Computed values

DFT (PBE) gives Bi5VSm3 (P6_3/mcm, #193) a unit cell volume (18 atoms) of 513.4 Å³.
r2SCAN meta-GGA gives NaGaSi2O6 (P-4) a volume of the unit cell (20 atoms) of 289.6 Å³.
r2SCAN+D4 predicts that Bi2O2S (Pnnm) has a cell volume (10 atoms) of 177.3 Å³ and a volume per atom of 17.73 Å³.
PET-MAD-S 1.6+D3(BJ) (machine-learned potential) gives Al2InSb3 (I-4m2, #119) a unit cell volume of 368.9 Å³ and a number of formula units Z of 2.
r2SCAN meta-GGA gives AlBaF5 (P2_1, #4) a unit-cell volume (14 atoms) of 185.6 Å³ and a volume per atom of 13.26 Å³.
DFT (PBEsol) gives InCuZnMgS4 (I-4, #82) a conventional cell volume of 332.5 Å³ and a number of formula units Z of 2.
HSE06+D3(BJ) predicts that GaAlTeSe2 (Cm, #8) has a unit cell volume (10 atoms) of 237.6 Å³ and a volume per atom of 23.76 Å³.
r2SCAN+D3(BJ) gives Xe (Im-3m, #229) a unit cell volume (2 atoms) of 125.8 Å³.